{"compound": "InB2N2P", "space_group": "P3m1", "method": "r2SCAN+SOC", "unit cell volume (Z = 1) [Å³]": 66.72}
{"compound": "orthorhombic NbSi", "space_group": "Cmmm, no. 65", "method": "DFT (PBEsol)", "volume of the conventional unit cell (Z = 2) [Å³]": 61.71, "volume per atom [Å³]": 15.43}
{"compound": "orthorhombic Pd₃Pt₂Cu₃", "space_group": "Immm, no. 71", "method": "r2SCAN meta-GGA", "unit cell volume (Z = 2) [Å³]": 221.6}
{"compound": "α-boron", "method": "PET-OMAD-S (machine-learned potential)", "unit cell volume (hexagonal axes, 36 atoms) [Å³]": 258.0}
{"compound": "monoclinic Tl₂PbSnS₄", "space_group": "Cc, no. 9", "method": "r2SCAN+rVV10", "unit cell volume (Z = 4) [Å³]": 862.4, "volume per atom [Å³]": 26.95}
{"compound": "tetragonal RbPb₂IBr₄", "space_group": "I4/mcm, no. 140", "method": "vdW-DF3-opt2", "cell volume V [Å³]": 1071, "number of atoms in the cell": 32}
{"compound": "rhombohedral thallium niobate", "space_group": "R3m, no. 160", "method": "WC", "unit cell volume (hexagonal axes) [Å³]": 202.8, "number of atoms in the cell": 15}
{"compound": "cubic BaSrLuBiO₆", "space_group": "F4̄3m, no. 216", "method": "r2SCANh+SOC", "unit cell volume (40 atoms) [Å³]": 603.2}
{"compound": "hexagonal Rb₂AgCuTe₂", "space_group": "P6̄m2, no. 187", "method": "PBEsol+D3(BJ)", "unit cell volume [Å³]": 175.9, "number of atoms in the cell": 6}
{"compound": "tetragonal TaTiAl₂", "space_group": "I4/mmm, no. 139", "method": "DFT (PBEsol)", "volume of the unit cell (Z = 2) [Å³]": 128.4}
{"compound": "orthorhombic VPdAs", "space_group": "Pnma, no. 62", "method": "r2SCAN meta-GGA", "conventional cell volume (Z = 4) [Å³]": 185.5}
{"compound": "orthorhombic Bi2Se3", "space_group": "Pnma", "method": "r2SCAN+rVV10", "cell volume [Å³]": 567.9, "number of atoms in the cell": 20, "volume per atom [Å³]": 28.39}
{"compound": "CsRb5C2O6F2", "space_group": "Pm", "method": "HSE06 hybrid DFT", "unit-cell volume [Å³]": 320.6, "number of atoms in the cell": 16}
{"compound": "orthorhombic TaRuP", "space_group": "Pnma, no. 62", "method": "r2SCAN meta-GGA", "unit cell volume (12 atoms) [Å³]": 167.8}
{"compound": "trigonal Hf₂TaC₂N", "space_group": "P3m1, no. 156", "method": "DFT (PBE)", "unit-cell volume (Z = 1) [Å³]": 71.21, "volume per atom [Å³]": 11.87}
{"compound": "cubic Sr₆HfO₈", "space_group": "Fm3̄m, no. 225", "method": "r2SCAN meta-GGA", "volume of the conventional unit cell [Å³]": 1040, "number of formula units Z": 4}
{"compound": "triclinic RuBr₂Cl₆", "space_group": "P1̄, no. 2", "method": "optB86b-vdW", "cell volume V (Z = 1) [Å³]": 243.5, "volume per atom [Å³]": 27.06}
{"compound": "Ba2AlBiO6", "space_group": "Fm-3m", "method": "r2SCAN meta-GGA", "volume of the conventional unit cell (Z = 4) [Å³]": 537.7}
{"compound": "cubic Mn₃Rh₄As", "space_group": "Im3̄m, no. 229", "method": "r2SCAN meta-GGA", "cell volume V [Å³]": 223.7, "number of atoms in the cell": 16, "volume per atom [Å³]": 13.98}
{"compound": "triclinic MgGa₂S₃Se", "space_group": "P1, no. 1", "method": "DFT-LDA", "unit cell volume (7 atoms) [Å³]": 153.3, "volume per atom [Å³]": 21.89}
{"compound": "monoclinic LaCN₂Br", "space_group": "P2₁/m, no. 11", "method": "DFT-LDA", "cell volume V (10 atoms) [Å³]": 161.3, "volume per atom [Å³]": 16.13}
{"compound": "C40 vanadium disilicide", "method": "r2SCAN meta-GGA", "unit-cell volume [Å³]": 112.4, "number of atoms in the cell": 9}
{"compound": "3C-silicon carbide", "method": "DFT-LDA", "unit cell volume [Å³]": 81.64, "number of atoms in the cell": 8}
{"compound": "monoclinic Ca₂Si₃O₈", "space_group": "C2/m, no. 12", "method": "rigid-ion Morse (force field)", "remark": "doubtful: it relaxed to a cell whose proportions differ from the given one's by over 8%", "unit cell volume (26 atoms) [Å³]": 296.8, "volume per atom [Å³]": 11.42}
{"compound": "monoclinic Cu₃Ga₂VO₆", "space_group": "C2/m, no. 12", "method": "r2SCAN+U", "conventional cell volume [Å³]": 267.1, "number of formula units Z": 2, "volume per atom [Å³]": 11.13}
{"compound": "tetragonal SrCuGe₃", "space_group": "I4mm, no. 107", "method": "DFT-LDA", "volume of the conventional unit cell [Å³]": 189.2, "number of atoms in the cell": 10, "volume per atom [Å³]": 18.92}
{"compound": "tetragonal Ho₂Be₂SiO₇", "space_group": "P4̄2₁m, no. 113", "method": "r2SCAN meta-GGA", "conventional cell volume (24 atoms) [Å³]": 248.6}
{"compound": "Rb3Ac2PaS6", "space_group": "C2/m", "method": "r2SCAN+rVV10", "volume of the conventional unit cell [Å³]": 739.9, "number of formula units Z": 2}
{"compound": "monoclinic LiBC₂N₄", "space_group": "Pc, no. 7", "method": "r2SCAN meta-GGA", "cell volume V (16 atoms) [Å³]": 97.12}
{"compound": "triclinic Hf₄Nb₂O₁₃", "space_group": "P1, no. 1", "method": "r2SCAN+rVV10", "volume of the unit cell [Å³]": 205.6, "number of formula units Z": 1}
{"compound": "hexagonal Na₂AuSn₃", "space_group": "P6₃/mmc, no. 194", "method": "r2SCAN meta-GGA", "unit cell volume (Z = 4) [Å³]": 613.7, "volume per atom [Å³]": 25.57}
{"compound": "CaAu4Ag2", "space_group": "I4/mmm", "method": "PET-OMat-S (machine-learned potential)", "cell volume V [Å³]": 281.3, "number of formula units Z": 2}